DFT results

r2SCAN gives MgNiPt2 (Cmmm, #65) a total magnetic moment of 1.10 μB per formula unit.
r2SCAN gives PuNbC2 (I41/amd) a total magnetic moment of 0.00 μB per formula unit.
r2SCAN+U gives Li5V3O8 (C2) (remark: the magnetic order is undecided) a total magnetic moment of 0.00 μB per formula unit.
r2SCAN predicts that Y2Ga2Sb (R-3m, #166) has a total magnetic moment of 0.00 μB per formula unit.
r2SCAN predicts that MnBiO4 (I41/amd) (remark: other calculations of this phase find no net moment) has a total magnetic moment of 2.00 μB per formula unit.
LMBJ gives ZrMnO4 (P21/c, #14) a total magnetic moment of 0.00 μB per formula unit.
HSE06 gives RbKCaSnO4 (I-4, #82) a total magnetic moment of 0.00 μB per formula unit.
r2SCAN+U+rVV10 gives CsHgNiCl6 (C2, #5) a total magnetic moment of 0.00 μB per formula unit.
PBEsol predicts that MnCoNi (I4mm) (remark: not the ground state) has a total magnetic moment of 4.10 μB per formula unit.
LDA gives Ba2RuNbO6 (P4/mmm) (remark: another spin order may be lower) a total magnetic moment of 1.00 μB per formula unit.
HSE06 gives BaSr3Ir2O9 (P-3m1, #164) (remark: another spin order may be lower) a total magnetic moment of 4.00 μB per formula unit.
r2SCAN predicts that AgFe2BiO4 (P4/nmm, #129) has a total magnetic moment of 0.00 μB per formula unit.
PBEsol predicts that Bi2CrIrO6 (P4mm, #99) (remark: another spin order may be lower) has a total magnetic moment of 2.88 μB per formula unit.
r2SCAN gives Sc3InO6 (Pcca, #54) a total magnetic moment of 0.00 μB per formula unit.
r2SCAN predicts that Zr36TiAl17C18 (P-6m2, #187) has a total magnetic moment of 2.54 μB per formula unit.
PBEsol gives Sc3Hf2TaCo6 (Cmmm) (remark: another spin order may be lower) a total magnetic moment of 3.17 μB per formula unit.